First-principles data

Q: What does PET-OMat-S (machine-learned potential) give for Al2CoRh (P4/mmm, no. 123) (33% unlike-species pairs, P4/mmm ordering)?
A: The energy relative to the Fm-3m order is -13.83 meV/atom.